Ca2Co2SiN [Immm] by r²SCAN => unit cell volume (Z = 2) 197.7 Å³
MgNiAl9 [P6_3/mmc] by r²SCAN => cell volume 376.4 Å³, number of atoms in the cell 22
LiHfIrSn [F-43m] by AM05 => volume of the unit cell 259.9 Å³, number of formula units Z 4
ordered Mg0.5Zn0.5Se [P-4m2] by r²SCAN => unit-cell volume 98.04 Å³, number of atoms in the cell 4
Cs2KAlP2 [Ibam] by r²SCAN+rVV10 => cell volume V 753.1 Å³, number of formula units Z 4
MgSn3O4 [Pmm2] by LDA => volume of the conventional unit cell (8 atoms) 135.2 Å³
Sr2ZnMoN4 [P2_1/m] by BEEF-vdW => volume of the conventional unit cell 245.3 Å³, number of formula units Z 2
Ca7Si16O39 [P-3] by r²SCAN => unit cell volume 949.8 Å³, number of formula units Z 1
C16H36Cu2F12N6O4P2 [P-1] by r²SCAN+rVV10 => unit-cell volume (78 atoms) 674.7 Å³
Bi3AsSe6 [R3m] by SevenNet-0+D3(BJ) (machine-learned potential) => volume of the unit cell (hexagonal axes) 804.7 Å³, number of atoms in the cell 30
SnB2O3H2 [P31m] by r²SCAN+rVV10 => unit-cell volume (8 atoms) 77.49 Å³
Na2AgSn [F-43m] by PET-OMAD-S (machine-learned potential) => volume of the conventional unit cell 344.7 Å³, number of atoms in the cell 16, volume per atom 21.54 Å³
ordered TaGa2.5Al0.5 [P2_1] by r²SCAN+rVV10 => volume of the conventional unit cell 246.6 Å³, number of atoms in the cell 16
GaAlAs2 [P-4m2] by r²SCAN => unit-cell volume 182.5 Å³, number of formula units Z 2, volume per atom 22.82 Å³
rock-salt potassium chloride by PET-OMAD-S (machine-learned potential) => volume of the unit cell (Z = 4) 243.3 Å³, volume per atom 30.41 Å³
Rb4K2Be2O5 [C2/m] by r²SCAN => volume of the conventional unit cell 480.2 Å³, number of atoms in the cell 26, volume per atom 18.47 Å³
α-magnesium bismuthide by RPBE => unit cell volume 147.7 Å³, number of formula units Z 1, volume per atom 29.53 Å³
Fe6Ga2N [P4/mmm] by r²SCAN => cell volume V 104.0 Å³, number of atoms in the cell 9
Cd2ZnSe3 [P3m1] by PBEsol => unit-cell volume (Z = 1) 157.4 Å³
collapsed tetragonal LaFe2As2 by MACE-MPA-0 (machine-learned potential) => unit cell volume (Z = 2) 174.4 Å³
Cr5Si2O12 [P-1] by r²SCAN+U+rVV10 => conventional cell volume (Z = 2) 399.8 Å³
SnGeSi [P-3m1] by LDA => unit cell volume 151.5 Å³, number of atoms in the cell 6
CaCd2As2 [P-3m1] by PET-OMAD-S (machine-learned potential) => unit cell volume (5 atoms) 117.3 Å³, volume per atom 23.47 Å³
ScZrP2 [R-3m] by LAK => volume of the conventional unit cell (hexagonal axes) 228.1 Å³, number of formula units Z 3
Fe2Hf3Si4 [C2/m] by r²SCAN => cell volume V (Z = 2) 267.9 Å³
BaCuZn3 [I4mm] by r²SCAN+SOC => unit cell volume 210.0 Å³, number of formula units Z 2, volume per atom 21.00 Å³
ordered Hf0.5Ti2.5Si2 [P4/m] by SOGGA => unit cell volume (10 atoms) 151.5 Å³
YGe2InTe5 [P3m1] by rev-vdW-DF2 => unit cell volume 271.2 Å³, number of formula units Z 1, volume per atom 30.13 Å³
SiC (silicon carbide) [P3m1] by PET-OMat-S (machine-learned potential) => conventional cell volume 65.52 Å³, number of atoms in the cell 6, volume per atom 10.92 Å³
BiCdO2Cl [P2_1/m] by r²SCAN+rVV10 => unit-cell volume (Z = 2) 185.3 Å³
KCuInGaTe4 [I-4] by HISS+SOC (remark: doubtful: it relaxed to a cell whose proportions differ from the given one's by over 8%) => cell volume V (Z = 2) 544.8 Å³
TaW2Pt [Fm-3m] by PET-OMat-S (machine-learned potential) => unit cell volume 264.9 Å³, number of formula units Z 4